Simulation summary

r2SCAN gives Mg4ZrAg [P4/mmm] a permittivity at 633 nm (ε1) of -4.6 and a permittivity at 633 nm (ε2) of 27. r2SCAN predicts that Al$_4$Pd$_2$SrBa [Amm2] has a permittivity at 633 nm (ε1) of -4.1 and a permittivity at 633 nm (ε2) of 8.6. r2SCAN predicts that CuIrRhHf [Pmmm] has a permittivity at 633 nm (ε1) of 16 and a permittivity at 633 nm (ε2) of 32. r2SCAN predicts that AlZnMg [P-62m] has a permittivity at 633 nm (ε1) of -25 and a permittivity at 633 nm (ε2) of 28. r2SCAN predicts that Sn$_2$In$_{15}$Ba$_2$ [R-3m] has a permittivity at 633 nm (ε1) of -27 and a permittivity at 633 nm (ε2) of 25. r2SCAN gives RhCrHf$_2$ [P4/mmm] a permittivity at 633 nm (ε1) of 0.47 and a permittivity at 633 nm (ε2) of 17. r2SCAN gives GaMn$_3$Ti$_4$ [Pmmm] a permittivity at 633 nm (ε1) of 2.0 and a permittivity at 633 nm (ε2) of 16. r2SCAN gives Pt$_6$ZrMg [P4/mmm] a permittivity at 633 nm (ε1) of 8.6 and a permittivity at 633 nm (ε2) of 29. r2SCAN predicts that Ba2MgZn4In3 [P-4m2] has a permittivity at 633 nm (ε1) of -1.9 and a permittivity at 633 nm (ε2) of 20. r2SCAN predicts that CoLi$_4$H$_6$ [P4/mnc] has a permittivity at 633 nm (ε1) of -0.37 and a permittivity at 633 nm (ε2) of 1.0. r2SCAN gives Rh$_2$Y$_7$Se$_2$ [Imm2] a permittivity at 633 nm (ε1) of -0.50 and a permittivity at 633 nm (ε2) of 12. r2SCAN predicts that BaPtSi [P213] has a permittivity at 633 nm (ε1) of 6.6 and a permittivity at 633 nm (ε2) of 14. r2SCAN gives Ba2Au6InGa [C2/m] a permittivity at 633 nm (ε1) of -8.3 and a permittivity at 633 nm (ε2) of 16. r2SCAN+U predicts that quadruple perovskite Mn$_4$Cu$_3$SmO$_{12}$ [Im-3] has a permittivity at 633 nm (ε1) of 6.0 and a permittivity at 633 nm (ε2) of 3.8. r2SCAN predicts that Ru2Si [C2/m] has a permittivity at 633 nm (ε1) of 11 and a permittivity at 633 nm (ε2) of 31. r2SCAN predicts that Al$_3$IrRhNiZr$_3$ [P-6] has a permittivity at 633 nm (ε1) of 5.7 and a permittivity at 633 nm (ε2) of 25. r2SCAN+rVV10 predicts that InTlS [P2$_1$/m] has a permittivity at 633 nm (ε1) of 11 and a permittivity at 633 nm (ε2) of 18. r2SCAN gives RhAs$_2$ [Pnnm] a permittivity at 633 nm (ε1) of 16 and a permittivity at 633 nm (ε2) of 14. r2SCAN+rVV10 gives RbMnTe2 [I-4m2] a permittivity at 633 nm (ε1) of 3.0 and a permittivity at 633 nm (ε2) of 0.33. r2SCAN predicts that GaRhMg$_3$ [Pmmn] has a permittivity at 633 nm (ε1) of -5.4 and a permittivity at 633 nm (ε2) of 18. r2SCAN predicts that AuPdTi$_2$ [P4/mmm] has a permittivity at 633 nm (ε1) of -3.5 and a permittivity at 633 nm (ε2) of 15. r2SCAN gives InAu [Pnma] a permittivity at 633 nm (ε1) of -27 and a permittivity at 633 nm (ε2) of 22. r2SCAN predicts that SrTcPH [P4/nmm] has a permittivity at 633 nm (ε1) of 8.6 and a permittivity at 633 nm (ε2) of 6.6. r2SCAN gives IrVB$_3$ [Cmcm] a permittivity at 633 nm (ε1) of 4.6 and a permittivity at 633 nm (ε2) of 24.